First-principles data

AuCuIrMg₃Y₃ [P-6] / r2SCAN meta-GGA / field gradient Vzz (Cu) 0.78 ×10²¹ V/m² / field gradient's asymmetry (Cu) 0.00 / quadrupole coupling size (Cu) 4.14 MHz / highest NQR line (Cu) 2.07 MHz
Mg2Cu2Ga3 [C2/m] / r2SCAN meta-GGA / field gradient Vzz (Mg) -0.72 ×10²¹ V/m² / field gradient's asymmetry (Mg) 0.00 / quadrupole coupling size (Mg) 3.49 MHz / highest NQR line (Mg) 1.05 MHz / field gradient Vzz (Cu) 1.74 ×10²¹ V/m² / field gradient's asymmetry (Cu) 0.46
intermetallic YbHgSn [P6₃mc] / r2SCAN meta-GGA / field gradient Vzz (Sn) 3.21 ×10²¹ V/m² / field gradient's asymmetry (Sn) 0.00
zinc manganese tungsten oxide Zn₂MnWO₆ [P2₁/c] / r2SCAN+U / field gradient Vzz (Zn) -4.76 ×10²¹ V/m² / field gradient's asymmetry (Zn) 0.43 / quadrupole coupling size (Zn) 14.0 MHz / highest NQR line (Zn) 4.07 MHz / field gradient Vzz (Mn) -6.43 ×10²¹ V/m² / field gradient's asymmetry (Mn) 0.77
bismuth indium oxide Bi₃InO₆ [R-3] / r2SCAN meta-GGA / field gradient Vzz (Bi) 34.9 ×10²¹ V/m² / field gradient's asymmetry (Bi) 1 / quadrupole coupling size (Bi) 357 MHz / highest NQR line (Bi) 54.3 MHz
Ca₇F₃KO₁₂Si₃ [P31c] / r2SCAN meta-GGA / field gradient Vzz (K) -0.092 ×10²¹ V/m² / field gradient's asymmetry (K) 0.00 / quadrupole coupling size (K) 0.134 MHz / highest NQR line (K) 0.067 MHz / field gradient Vzz (Si) 1.06 ×10²¹ V/m² / field gradient's asymmetry (Si) 0.35
LaAg3Se3 [R-3] / r2SCAN+rVV10 / field gradient Vzz (Se) 5.24 ×10²¹ V/m² / field gradient's asymmetry (Se) 0.55
titanium nickel antimonide Ti₄Ni₁₅Sb [P4/mmm] / r2SCAN meta-GGA / field gradient Vzz (Sb) 4.14 ×10²¹ V/m² / field gradient's asymmetry (Sb) 0.00 / quadrupole coupling size (Sb) 54.3 MHz / highest NQR line (Sb) 16.3 MHz
intermetallic TaGaAl₂ [I4/mmm] / r2SCAN meta-GGA / field gradient Vzz (Ta) -25.8 ×10²¹ V/m² / field gradient's asymmetry (Ta) 0.00 / quadrupole coupling size (Ta) 1975 MHz / highest NQR line (Ta) 423 MHz / field gradient Vzz (Ga) 12.8 ×10²¹ V/m² / field gradient's asymmetry (Ga) 0.00
HfTi5Mn4 [P4/mmm] / r2SCAN meta-GGA / field gradient Vzz (Hf) -3.39 ×10²¹ V/m² / field gradient's asymmetry (Hf) 0.00 / quadrupole coupling size (Hf) 276 MHz / highest NQR line (Hf) 59.2 MHz
LiEu4(CN2)3I3 [P63/mmc] / r2SCAN meta-GGA / field gradient Vzz (N) 1.50 ×10²¹ V/m² / field gradient's asymmetry (N) 0.28 / quadrupole coupling size (N) 0.741 MHz / highest NQR line (N) 0.607 MHz / field gradient Vzz (I) -1.15 ×10²¹ V/m² / field gradient's asymmetry (I) 0.21
wurtzite boron phosphide / r2SCAN meta-GGA / field gradient Vzz (B) 0.143 ×10²¹ V/m² / field gradient's asymmetry (B) 0.00 / quadrupole coupling size (B) 0.141 MHz / highest NQR line (B) 0.070 MHz / field gradient Vzz (P) 0.56 ×10²¹ V/m² / field gradient's asymmetry (P) 0.00
BaHfGe2O7 [C2] / r2SCAN meta-GGA / field gradient Vzz (Ba) -18.6 ×10²¹ V/m² / field gradient's asymmetry (Ba) 0.90 / quadrupole coupling size (Ba) 106 MHz / highest NQR line (Ba) 59.9 MHz / field gradient Vzz (Hf) -17.3 ×10²¹ V/m² / field gradient's asymmetry (Hf) 0.15
intermetallic Zr₆NiSn₂ [P-62m] / r2SCAN meta-GGA / field gradient Vzz (Ni) 8.64 ×10²¹ V/m² / field gradient's asymmetry (Ni) 0.00 / quadrupole coupling size (Ni) 33.8 MHz / highest NQR line (Ni) 16.9 MHz / field gradient Vzz (Sn) 13.7 ×10²¹ V/m² / field gradient's asymmetry (Sn) 0.00
Cu₂O₇S₂ [C2/c] / r2SCAN meta-GGA / field gradient Vzz (Cu) -7.32 ×10²¹ V/m² / field gradient's asymmetry (Cu) 0.83 / quadrupole coupling size (Cu) 38.9 MHz / highest NQR line (Cu) 21.6 MHz / field gradient Vzz (S) 6.82 ×10²¹ V/m² / field gradient's asymmetry (S) 0.41
intermetallic Sc₈PdZn₂ [C2/m] / r2SCAN meta-GGA / field gradient Vzz (Pd) -4.84 ×10²¹ V/m² / field gradient's asymmetry (Pd) 0.55 / quadrupole coupling size (Pd) 77.3 MHz / highest NQR line (Pd) 22.0 MHz / field gradient Vzz (Zn) -4.23 ×10²¹ V/m² / field gradient's asymmetry (Zn) 0.29
NNiSe [P2₁/c] / r2SCAN+rVV10 / field gradient Vzz (Ni) -3.96 ×10²¹ V/m² / field gradient's asymmetry (Ni) 0.02 / quadrupole coupling size (Ni) 15.5 MHz / highest NQR line (Ni) 7.76 MHz / field gradient Vzz (N) -11.4 ×10²¹ V/m² / field gradient's asymmetry (N) 0.00
AgAs₄Bi₆O₂₀ [P-1] / r2SCAN meta-GGA / field gradient Vzz (Ag) 4.90 ×10²¹ V/m² / field gradient's asymmetry (Ag) 0.65
intermetallic Sc₄Ru₂PdZn [R-3m] / r2SCAN meta-GGA / field gradient Vzz (Ru) -1.32 ×10²¹ V/m² / field gradient's asymmetry (Ru) 0.00 / quadrupole coupling size (Ru) 14.7 MHz / highest NQR line (Ru) 4.41 MHz / field gradient Vzz (Pd) -0.53 ×10²¹ V/m² / field gradient's asymmetry (Pd) 0.00
strontium niobium tungsten oxide Sr₂NbWO₆ [Fm-3m] / r2SCAN+U / field gradient Vzz (Sr) -0.026 ×10²¹ V/m² / field gradient's asymmetry (Sr) 0.00 / quadrupole coupling size (Sr) 0.190 MHz / highest NQR line (Sr) 0.032 MHz / field gradient Vzz (Nb) -0.44 ×10²¹ V/m² / field gradient's asymmetry (Nb) 0.00
Sr2YMn2GaO7 [Ima2] / r2SCAN+U / field gradient Vzz (Mn) 10.2 ×10²¹ V/m² / field gradient's asymmetry (Mn) 0.20 / quadrupole coupling size (Mn) 81.1 MHz / highest NQR line (Mn) 24.1 MHz / field gradient Vzz (Ga) -8.12 ×10²¹ V/m² / field gradient's asymmetry (Ga) 0.04
cesium potassium aluminum phosphide Cs₂KAlP₂ [Ibam] / r2SCAN+rVV10 / field gradient Vzz (P) -3.51 ×10²¹ V/m² / field gradient's asymmetry (P) 0.14
EuO₈P₂Si [C2/m] / r2SCAN meta-GGA / field gradient Vzz (P) -2.81 ×10²¹ V/m² / field gradient's asymmetry (P) 0.01
Hf2ZrNi2Pd2P4 [Pm] / r2SCAN meta-GGA / field gradient Vzz (Zr) -2.59 ×10²¹ V/m² / field gradient's asymmetry (Zr) 0.57 / quadrupole coupling size (Zr) 11.0 MHz / highest NQR line (Zr) 3.13 MHz